Calculated properties

At the r2SCAN with HSE06 band edges level, a phosphorus-for-silicon substitution in gamma-silicon nitride [Fd-3m] (site 8a at 0.12 0.12 0.12, in the growth that favours it most) shows a defect formation energy of the +1 charge state for EF at the valence band edge of -1.67 eV and a defect formation energy of the -1 charge state for EF at the valence band edge of 7.01 eV.
At the r2SCAN with HSE06 band edges level, an arsenic-for-germanium substitution in Ba₂Ge [Pnma] (in the growth that favours it most) (remark: further charges may be stable) shows a defect formation energy of the +1 charge state for EF at the valence band edge of -0.20 eV and a defect formation energy of the 0 charge state for EF at the valence band edge of 0.11 eV.
According to r2SCAN with HSE06 band edges, a magnesium-for-yttrium substitution in YAgSe₂ [P2₁2₁2₁] (in the growth that favours it most) has a defect formation energy of the 0 charge state for EF at the valence band edge of 0.90 eV and a defect formation energy of the -1 charge state for EF at the valence band edge of 0.93 eV.
According to r2SCAN+rVV10 with HSE06 band edges, a sulfur-for-arsenic substitution in Sr₃Si₂As₄ [C2/c] (site 8f at 0.24 0.43 0.25, in the growth that favours it most) has a defect formation energy of the +1 charge state for EF at the valence band edge of -0.11 eV, a defect formation energy of the 0 charge state for EF at the valence band edge of 1.36 eV and a defect formation energy of the -1 charge state for EF at the valence band edge of 3.13 eV.
At the r2SCAN with HSE06 band edges level, the titanium vacancy in cubic STO [Pm-3m] (in the growth that favours it most) (remark: The perfect crystal gains by a distortion that a defect or a carrier set off in another calculation, so it is probably unstable at 0 K, and these numbers are for the undistorted form) shows a defect formation energy of the +2 charge state for EF at the valence band edge of 3.49 eV, a defect formation energy of the +1 charge state for EF at the valence band edge of 4.26 eV, a defect formation energy of the 0 charge state for EF at the valence band edge of 5.32 eV, a defect formation energy of the -1 charge state for EF at the valence band edge of 6.61 eV, a defect formation energy of the -2 charge state for EF at the valence band edge of 8.27 eV and a defect formation energy of the -4 charge state for EF at the valence band edge of 9.61 eV.
According to r2SCAN+rVV10 with HSE06 band edges, a hydrogen interstitial in Ba₂AgSb [Fm-3m] (in the growth that favours it most) has a defect formation energy of the +1 charge state for EF at the valence band edge of 0.91 eV, a defect formation energy of the 0 charge state for EF at the valence band edge of 1.37 eV and a defect formation energy of the -1 charge state for EF at the valence band edge of 1.62 eV.
According to r2SCAN+rVV10 with HSE06 band edges, interstitial H in Zr3Sn2Se8 [C2/m] (in the growth that favours it most) (remark: further charges may be stable) has a defect formation energy of the +1 charge state for EF at the valence band edge of 0.60 eV and a defect formation energy of the -1 charge state for EF at the valence band edge of 2.22 eV.
At the r2SCAN with HSE06 band edges level, Al on Cu's site in CuAlCl4 [P-42c] (in the growth that favours it most) (remark: further charges may be stable) shows a defect formation energy of the +2 charge state for EF at the valence band edge of 1.10 eV, a defect formation energy of the +1 charge state for EF at the valence band edge of 2.79 eV and a defect formation energy of the 0 charge state for EF at the valence band edge of 4.51 eV.
According to r2SCAN+rVV10 with HSE06 band edges, a hydrogen interstitial in K₃Na₂SnP₃ [Cmce] (in the growth that favours it most) (remark: further charges may be stable) has a defect formation energy of the +1 charge state for EF at the valence band edge of -0.06 eV and a defect formation energy of the -1 charge state for EF at the valence band edge of 3.08 eV.
At the r2SCAN+rVV10 with HSE06 band edges level, a manganese-for-calcium substitution in BaCa₅Te₆ [C2/m] (site 2d at 0 0.5 0.5, in the growth that favours it most) shows a defect formation energy of the -1 charge state for EF at the valence band edge of 3.15 eV.
According to r2SCAN with HSE06 band edges, a fluorine-for-oxygen substitution in ordered Ba₀.₇₅Sr₀.₂₅O [Cmmm] (site 4i at 0 0.26 0, in the growth that favours it most) (remark: further charges may be stable) has a defect formation energy of the +1 charge state for EF at the valence band edge of -3.01 eV.
At the r2SCAN+rVV10 with HSE06 band edges level, a carbon-for-antimony substitution in Ba₂ZnSb₂ [Ibam] (in the growth that favours it most) (remark: further charges may be stable) shows a defect formation energy of the +1 charge state for EF at the valence band edge of 3.56 eV and a defect formation energy of the -1 charge state for EF at the valence band edge of 4.24 eV.
At the r2SCAN with HSE06 band edges level, the oxygen vacancy in spodumene (LiAlSi₂O₆) (site 8f at 0.13 0.27 0.7, in the growth that favours it most) (remark: further charges may be stable) shows a defect formation energy of the +2 charge state for EF at the valence band edge of -5.98 eV, a defect formation energy of the +1 charge state for EF at the valence band edge of -1.63 eV and a defect formation energy of the 0 charge state for EF at the valence band edge of 1.63 eV.
At the r2SCAN with HSE06 band edges level, a magnesium-for-beryllium substitution in β-beryllia (in the growth that favours it most) shows a defect formation energy of the 0 charge state for EF at the valence band edge of 1.38 eV, a defect formation energy of the -1 charge state for EF at the valence band edge of 10.31 eV and a defect formation energy of the -2 charge state for EF at the valence band edge of 18.80 eV.
At the r2SCAN+rVV10 with HSE06 band edges level, In on Ag's site in Ag2InAlTe4 [I-4] (site 2a at 0 0 0, in the growth that favours it most) shows a defect formation energy of the +2 charge state for EF at the valence band edge of -0.51 eV, a defect formation energy of the 0 charge state for EF at the valence band edge of 1.27 eV, a defect formation energy of the -1 charge state for EF at the valence band edge of 3.08 eV and a defect formation energy of the -2 charge state for EF at the valence band edge of 4.69 eV.
At the r2SCAN with HSE06 band edges level, Ba vacancy in BaCu2SnS4 [P3121] (in the growth that favours it most) (remark: further charges may be stable) shows a defect formation energy of the -1 charge state for EF at the valence band edge of 2.88 eV and a defect formation energy of the -2 charge state for EF at the valence band edge of 3.13 eV.
According to r2SCAN with HSE06 band edges, a chlorine-for-oxygen substitution in zinc-blende ZnO (in the growth that favours it most) (remark: further charges may be stable) has a defect formation energy of the +1 charge state for EF at the valence band edge of -1.44 eV.
At the r2SCAN with HSE06 band edges level, a cobalt-for-magnesium substitution in CaMgSi (calcium magnesium silicide) [Pnma] (in the growth that favours it most) shows a defect formation energy of the +1 charge state for EF at the valence band edge of 1.79 eV, a defect formation energy of the 0 charge state for EF at the valence band edge of 1.28 eV, a defect formation energy of the -1 charge state for EF at the valence band edge of 1.38 eV and a defect formation energy of the -2 charge state for EF at the valence band edge of 2.06 eV.
At the r2SCAN with HSE06 band edges level, a nitrogen-for-oxygen substitution in Ca₂PtSnO₆ [P2₁/c] (site 4e at 0.14 0.2 0.45, in the growth that favours it most) shows a defect formation energy of the +2 charge state for EF at the valence band edge of 3.67 eV, a defect formation energy of the 0 charge state for EF at the valence band edge of 4.05 eV and a defect formation energy of the -1 charge state for EF at the valence band edge of 5.90 eV.
At the r2SCAN with HSE06 band edges level, arsenic on the phosphorus site in Mg₂Si₂AsP₃ [C2] (site 4c at 0.25 0.26 0.71, in the growth that favours it most) shows a defect formation energy of the 0 charge state for EF at the valence band edge of 0.01 eV.
According to r2SCAN+rVV10 with HSE06 band edges, tellurium on the sulfur site in tetradymite (Bi₂Te₂S) [R-3m] (in the growth that favours it most) has a defect formation energy of the 0 charge state for EF at the valence band edge of 0.30 eV.
According to r2SCAN with HSE06 band edges, a carbon-for-phosphorus substitution in chalcopyrite magnesium silicon phosphide (in the growth that favours it most) (remark: further charges may be stable) has a defect formation energy of the +1 charge state for EF at the valence band edge of 3.31 eV, a defect formation energy of the 0 charge state for EF at the valence band edge of 2.88 eV and a defect formation energy of the -1 charge state for EF at the valence band edge of 3.22 eV.
At the r2SCAN with HSE06 band edges level, the oxygen vacancy in calcite-type magnesium carbonate (in the growth that favours it most) shows a defect formation energy of the +2 charge state for EF at the valence band edge of -2.22 eV, a defect formation energy of the +1 charge state for EF at the valence band edge of -0.13 eV, a defect formation energy of the 0 charge state for EF at the valence band edge of 2.71 eV, a defect formation energy of the -1 charge state for EF at the valence band edge of 8.96 eV and a defect formation energy of the -2 charge state for EF at the valence band edge of 16.69 eV.
According to r2SCAN+rVV10 with HSE06 band edges, a lanthanum-for-barium substitution in BaYAgTe₃ [Cmcm] (in the growth that favours it most) has a defect formation energy of the +1 charge state for EF at the valence band edge of -0.27 eV and a defect formation energy of the 0 charge state for EF at the valence band edge of 1.06 eV.